First-principles data

| Compound | Symmetry | Method | Result | observed |
|---|---|---|---|---|
| Sr$_2$NiIr$_2$ | Immm | r2SCAN | E$_{hull}$ 30 meV per atom; atomization energy per atom 4.76 eV/atom; Fermi-level density of states 0.43 per eV per atom; unenhanced Sommerfeld coefficient γ 5.10 mJ/(mol K²); ρ 9.41 g/cm3; ΔH$_f$ (incl. SOC) -0.251 eV/atom | - |
| La$_4$Ag$_3$Si | P4/mmm | r2SCAN | E$_{hull}$ 63 meV per atom; atomization energy per atom 3.98 eV/atom; Fermi-level density of states 0.76 per eV per atom; unenhanced Sommerfeld coefficient γ 14.40 mJ/(mol K²); ρ 6.90 g/cm3 | - |
| MgSn$_2$As$_2$ | R$\bar{3}$m | r²SCAN+rVV10 | E$_{hull}$ 38 meV per atom; atomization energy per atom 3.26 eV/atom; Fermi-level density of states 0.22 per eV per atom; unenhanced Sommerfeld coefficient γ 2.60 mJ/(mol K²); ρ 5.76 g/cm3; ΔH$_f$ (incl. SOC) -0.280 eV/atom | - |
| CuAu-type CuInSe$_2$ | - | r²SCAN+rVV10 | E$_{hull}$ 0.0 meV per atom; atomization energy per atom 3.58 eV/atom; Fermi-level density of states 0.003 per eV per atom; unenhanced Sommerfeld coefficient γ 0.028 mJ/(mol K²); ρ 5.77 g/cm3 | CuInSe2 (I-42d): cohesive energy = 3.239 eV per atom (heat of atomization); CuInSe2 (chalcopyrite, I-42d): density = 5.77 g/cm³ |
| Rh$_2$NiGa | P4/mmm | r2SCAN | E$_{hull}$ 23 meV per atom; atomization energy per atom 4.98 eV/atom; Fermi-level density of states 0.49 per eV per atom; unenhanced Sommerfeld coefficient γ 4.64 mJ/(mol K²); ρ 10.7 g/cm3 | - |
| HfMnSb | Pnma | r2SCAN | E$_{hull}$ 44 meV per atom; atomization energy per atom 4.42 eV/atom; Fermi-level density of states 0.65 per eV per atom; unenhanced Sommerfeld coefficient γ 4.62 mJ/(mol K²); ρ 10.3 g/cm3; ΔH$_f$ (incl. SOC) -0.371 eV/atom | - |
| Cu2CoBr5 | Cm | r²SCAN+U+rVV10 | E$_{hull}$ 105 meV per atom; Fermi-level density of states 0.37 per eV per atom; unenhanced Sommerfeld coefficient γ 6.96 mJ/(mol K²); ρ 4.23 g/cm3 | - |
| Pt7SnP2 | I4/mmm | r2SCAN | E$_{hull}$ 67 meV per atom; atomization energy per atom 5.36 eV/atom; Fermi-level density of states 0.22 per eV per atom; unenhanced Sommerfeld coefficient γ 5.3 mJ/(mol K²); ρ 16.25 g/cm3; ΔH$_f$ (incl. SOC) -0.340 eV/atom | - |
| Ac4Tc6O19 | I23 | r2SCAN | E$_{hull}$ 0.0 meV per atom; atomization energy per atom 6.13 eV/atom; Fermi-level density of states 0.17 per eV per atom; unenhanced Sommerfeld coefficient γ 11.3 mJ/(mol K²); ρ 7.74 g/cm3; ΔH$_f$ (incl. SOC) -2.484 eV/atom | - |
| La$_4$AsPTe$_2$ | P2/m | r²SCAN+rVV10 | E$_{hull}$ 0.0 meV per atom; atomization energy per atom 5.48 eV/atom; Fermi-level density of states 0.44 per eV per atom; unenhanced Sommerfeld coefficient γ 8.24 mJ/(mol K²); ρ 6.14 g/cm3; ΔH$_f$ (incl. SOC) -1.907 eV/atom | - |
| Nb2IrS6 | C2/m | r²SCAN+rVV10 | E$_{hull}$ 71 meV per atom; atomization energy per atom 5.34 eV/atom; Fermi-level density of states 0.16 per eV per atom; unenhanced Sommerfeld coefficient γ 3.33 mJ/(mol K²); ρ 5.38 g/cm3; ΔH$_f$ (incl. SOC) -0.941 eV/atom | - |
| ScMnNiSi2 | I-4m2 | r2SCAN | E$_{hull}$ 42 meV per atom; atomization energy per atom 4.91 eV/atom; Fermi-level density of states 0.46 per eV per atom; unenhanced Sommerfeld coefficient γ 5.35 mJ/(mol K²); ρ 4.89 g/cm3 | - |
| Nb5VIr2 | P-4m2 | r2SCAN | E$_{hull}$ 33 meV per atom; atomization energy per atom 6.85 eV/atom; Fermi-level density of states 0.56 per eV per atom; unenhanced Sommerfeld coefficient γ 10.48 mJ/(mol K²); ρ 11.32 g/cm3; ΔH$_f$ (incl. SOC) -0.478 eV/atom | - |
| YSc$_2$Pd$_4$In | R$\bar{3}$m | r2SCAN | E$_{hull}$ 58 meV per atom; atomization energy per atom 4.73 eV/atom; Fermi-level density of states 0.52 per eV per atom; unenhanced Sommerfeld coefficient γ 9.84 mJ/(mol K²); ρ 8.04 g/cm3 | - |
| Ca$_3$AuZn$_8$ | R3m | r2SCAN | E$_{hull}$ 108 meV per atom; atomization energy per atom 2.05 eV/atom; Fermi-level density of states 0.37 per eV per atom; unenhanced Sommerfeld coefficient γ 10.4 mJ/(mol K²); ρ 6.41 g/cm3; ΔH$_f$ (incl. SOC) -0.268 eV/atom | - |
| FeRh$_3$Ga$_2$ | P4/mmm | r2SCAN | E$_{hull}$ 27 meV per atom; atomization energy per atom 5.03 eV/atom; Fermi-level density of states 0.37 per eV per atom; unenhanced Sommerfeld coefficient γ 5.16 mJ/(mol K²); ρ 10.37 g/cm3 | - |